Simulation summary

the Co-Ru compound Co3Ru (space group #139) was studied in r²SCAN, where its Co 3d PDOS per atom integrated over occupied states equals 7.7, its occupied Co 3d band center relative to the Fermi level equals -2.85 eV, its Ru 4d PDOS per atom integrated over occupied states equals 7.5 and its occupied Ru 4d band center relative to the Fermi level equals -2.90 eV.

Within r²SCAN, the Sr-Ca-Zn compound SrCa2Zn4 (space group #71) is found to have a Zn 3d PDOS per atom integrated over occupied states of 10 and an occupied Zn 3d band center relative to the Fermi level of -7.36 eV.

the francium potassium gadolinium chloride Fr2KGdCl6 (space group #225) was studied in r2SCAN+rVV10, where its K 3p PDOS per atom integrated over occupied states equals 6.0, its occupied K 3p band centre relative to the VBM equals -10.58 eV, its Gd 5d PDOS per atom integrated over occupied states equals 1.7, its Gd 4f PDOS per atom integrated over occupied states equals 7.1, its occupied Gd 4f band centre relative to the VBM equals -2.51 eV and its Cl 3p PDOS per atom integrated over occupied states equals 5.6.

Within r²SCAN, AcZn2AlSi (space group Imm2) is found to have an Al 3p PDOS per atom integrated over occupied states of 2.5, an occupied Al 3p band center relative to the Fermi level of -3.80 eV, a Si 3p PDOS per atom integrated over occupied states of 3.2 and an occupied Si 3p band center relative to the Fermi level of -3.41 eV.

Within r2SCAN+rVV10, (C2H10N2)Br2 (space group C2/m) is found to have a Br 4p PDOS per atom integrated over occupied states of 5.7 and an occupied Br 4p band centre relative to the VBM of -0.42 eV.

ScMg3Ni4 (space group P4/mmm) was studied in r²SCAN, where its Sc 3d PDOS per atom integrated over occupied states equals 2.0, its occupied Sc 3d band center relative to the Fermi level equals -2.25 eV, its Ni 3d PDOS per atom integrated over occupied states equals 9.0 and its occupied Ni 3d band center relative to the Fermi level equals -1.86 eV.

Within r²SCAN, the Ti-Ru-Ir compound TiRuIr6 (space group #123) is found to have a Ti 3d PDOS per atom integrated over occupied states of 2.8, an occupied Ti 3d band center relative to the Fermi level of -2.81 eV, a Ru 4d PDOS per atom integrated over occupied states of 7.2, an occupied Ru 4d band center relative to the Fermi level of -3.47 eV, an Ir 5d PDOS per atom integrated over occupied states of 7.8 and an occupied Ir 5d band center relative to the Fermi level of -3.74 eV.

C12H17BO4S (space group #2) was studied in r2SCAN+rVV10, where its C 2p PDOS per atom integrated over occupied states equals 2.8, its occupied C 2p band centre relative to the VBM equals -5.04 eV, its H 1s PDOS per atom integrated over occupied states equals 0.7, its occupied H 1s band centre relative to the VBM equals -5.09 eV, its B 2p PDOS per atom integrated over occupied states equals 1.3 and its occupied B 2p band centre relative to the VBM equals -5.16 eV.

the La-Mg compound La3Mg (space group #221) was studied in r²SCAN, where its La 5d PDOS per atom integrated over occupied states equals 2.5, its occupied La 5d band center relative to the Fermi level equals -0.83 eV, its La 4f PDOS per atom integrated over occupied states equals 0.1 and its occupied La 4f band center relative to the Fermi level equals -0.57 eV.

Within r²SCAN, the yttrium rhodium antimonide Y2Rh12Sb7 (space group #147) is found to have a Sb 5p PDOS per atom integrated over occupied states of 3.2 and an occupied Sb 5p band center relative to the Fermi level of -4.53 eV.

Within r2SCAN+rVV10, EuAl2Se2S2 (space group Cccm) is found to have a Eu 5d PDOS per atom integrated over occupied states of 1.2, a Eu 4f PDOS per atom integrated over occupied states of 7.0, an occupied Eu 4f band centre relative to the VBM of -0.07 eV, an Al 3p PDOS per atom integrated over occupied states of 1.6, a Se 4p PDOS per atom integrated over occupied states of 4.6 and an occupied Se 4p band centre relative to the VBM of -4.17 eV.

the Mg-Co-Ga compound MgCoGa3 (space group #62) was studied in r²SCAN, where its Co 3d PDOS per atom integrated over occupied states equals 8.1, its occupied Co 3d band center relative to the Fermi level equals -1.56 eV, its Ga 4s PDOS per atom integrated over occupied states equals 1.2, its occupied Ga 4s band center relative to the Fermi level equals -6.44 eV, its Ga 4p PDOS per atom integrated over occupied states equals 2.4 and its occupied Ga 4p band center relative to the Fermi level equals -3.75 eV.